- InSb (space group P3m1), Pb(In) center, 1 of 18 replaced: DFT (PBEsol) calculated occupied-unoccupied gap 0.000 eV
- BP:Be (N_Be = 10^18.8 cm⁻³, T_growth = 900 °C, anion share = 0): VASP (PBEsol with hybrid band edges) log10 p (cm^-3) 18.52, log10 of the solubility limit in cm⁻³ 18.35, μ − μ_sat 0.205 eV
- Sr3GaN3 (space group P63/m): r2SCAN+rVV10 E_form -0.86 eV atom⁻¹
- TiOCl (space group Pmmn): r2SCAN+U density ρ 3.07 g/cm3, formation energy with respect to competing phases -63 meV/atom; vs measured: density = 3.14 g/cm³ (orthorhombic)
- Th6Pd5Au3 (space group R3): r2SCAN meta-GGA degree of current spin polarization (negative when minority-spin dominated) 0.0 %, minimum directional plasma frequency 1.79 eV, ħω_p (largest principal component) 2.19 eV, resistivity–mean free path product 30.0 10⁻¹⁶ Ω m², best-axis ρλ product 24.4 10⁻¹⁶ Ω m², worst-axis ρλ product 33.8 10⁻¹⁶ Ω m²
- ScMgNi4 (space group R-3m): DFT (PBE) volume 13.5 A^3/atom
- Zn2SeTe (space group P-4m2), +3% uniaxial strain along [001]: PBEsol+D3 calculated minimum direct energy gap 0.877 eV; vs measured: unstrained ZnSe0.5Te0.5 (alloy, F-43m): band gap = 2.3 eV
- α-MoB2 (space group P6/mmm), at the lattice parameters of NbB2: DFT (PBEsol) (ρλ)_avg over directions 5.288 10⁻¹⁶ Ω m², product of resistivity and electron mean free path in the ab plane 5.847 10⁻¹⁶ Ω m², ρ_0λ along c 4.440 10⁻¹⁶ Ω m², Poisson's ratio (Hill) 0.276, polycrystalline longitudinal elastic wave velocity v_l 7.812 km s⁻¹, isotropic aggregate V_S 4.348 km s⁻¹
- BeCO3 (space group P42/mnm): r2SCAN meta-GGA density ρ 1.93 g/cm3, formation energy with respect to competing phases 48 meV/atom, crystal binding energy relative to isolated atoms 6.00 eV atom⁻¹
- Na2CuSn14As2 (space group F-43m): r2SCAN meta-GGA density ρ 4.88 g/cm3, formation energy with respect to competing phases 95 meV/atom, DOS at the Fermi level 0.18 per eV per atom
- face-centered cubic Au, (111) facet, 14.2 Å thick layer: LDA (VWN) average DOS within approximately ±0.2 eV of the Fermi level 0.299 states/eV per atom
- Mg3Br4Cl2 (space group Imma): r2SCAN+rVV10 E_form -1.88 eV atom⁻¹